Computed values

At the r²SCAN level, orthorhombic Pt7I8Br6 (space group Cmce, no. 64) shows a volume of the unit cell (84 atoms) of 2876 Å³. According to r2SCAN+rVV10, monoclinic NiTi2Te5 (space group C2/m, no. 12) has a volume of the conventional unit cell of 797.4 Å³ and a number of formula units Z of 4. According to PBEsol, monoclinic Al4Si4AsP3 (space group Cm, no. 8) has a volume of the unit cell of 499.1 Å³ and a number of atoms in the cell of 24. At the PBEsol+D3 level, wurtzite CdTe (space group P63mc) shows a unit cell volume of 133.5 Å³ and a number of formula units Z of 2. According to SevenNet-0 (machine-learned potential), orthorhombic Er2B3C2 (space group Cmmm, no. 65) has a unit cell volume of 163.5 Å³ and a number of atoms in the cell of 14. According to PW91, rutile SnO2 (space group P42/mnm) has a volume of the unit cell (6 atoms) of 77.92 Å³. According to MS2, hexagonal GeO2 has a conventional cell volume of 122.0 Å³, a number of formula units Z of 3 and a volume per atom of 13.55 Å³. According to rev-vdW-DF2, 2H-WTe2 (space group P63/mmc) has a unit cell volume (6 atoms) of 152.8 Å³ and a volume per atom of 25.47 Å³. According to SevenNet-0 (machine-learned potential), tetragonal MgCaZn2O4 (space group P-42m, no. 111) has a volume of the unit cell of 109.5 Å³ and a number of atoms in the cell of 8. According to HSE12s, ZrPb (space group Cmcm) has a conventional cell volume (8 atoms) of 195.8 Å³ and a volume per atom of 24.48 Å³. According to r2SCAN+rVV10, monoclinic CsY5S8 (space group C2/m, no. 12) has a unit cell volume of 754.6 Å³, a number of atoms in the cell of 28 and a volume per atom of 26.95 Å³. At the r2SCAN+rVV10 level, trigonal CsPbScCl6 (space group P312, no. 149) shows a conventional cell volume of 318.0 Å³ and a number of atoms in the cell of 9.